Computed values

Task: estimate the r2SCAN result for CoCsH<sub>3</sub>K (P3m1).
Answer: volume of the unit cell 2056 Å³ and number of atoms in the cell 78

Q: What does Stillinger-Weber (force field) give for Cd<sub>3</sub>S<sub>4</sub>Se<sub>2</sub>Zn<sub>3</sub> (P3m1)?
A: The volume of the unit cell (Z = 1) is 278.7 Å³.

Task: estimate the rev-vdW-DF2 result for S<sub>2</sub>V (P-3m1).
Answer: volume of the unit cell 50.08 Å³ and number of atoms in the cell 3

Task: estimate the r²SCAN0 result for ErNaCs2F6 (Fm-3m, cubic).
Answer: volume of the unit cell 718.0 Å³ and number of atoms in the cell 40

Q: What does HSE12 give for Al<sub>2</sub>Au<sub>2</sub>CuTi<sub>2</sub>Zn (P-4m2)?
A: The volume of the unit cell (8 atoms) is 123.4 Å³.

Task: estimate the LDA result for Si<sub>4</sub>TiWZr<sub>2</sub> (Pmm2).
Answer: volume of the unit cell 127.4 Å³ and number of formula units Z 1

Task: estimate the PBEsol result for GeInLaSi (P3m1).
Answer: volume of the unit cell 188.7 Å³ and number of atoms in the cell 8

Q: What does HSE06 give for Li<sub>5</sub>O<sub>4</sub>Tl (P2/m)?
A: The volume of the unit cell is 96.39 Å³ and the number of formula units Z is 1.

Task: estimate the PBE result for Ag<sub>2</sub>La (P6/mmm).
Answer: volume of the unit cell 75.12 Å³, number of atoms in the cell 3 and volume per atom 25.04 Å³

Task: estimate the r²SCAN+rVV10 result for Au<sub>3</sub>TaTe<sub>4</sub> (P-43m).
Answer: volume of the unit cell (8 atoms) 239.7 Å³ and volume per atom 29.96 Å³

Task: estimate the r²SCAN+rVV10 result for Na<sub>3</sub>O<sub>14</sub>V<sub>5</sub> (P-1).
Answer: volume of the unit cell 537.7 Å³ and number of atoms in the cell 44

Task: estimate the mBEEF result for CoNiSi (P4/nmm) (remark: doubtful).
Answer: volume of the unit cell 66.33 Å³ and number of atoms in the cell 6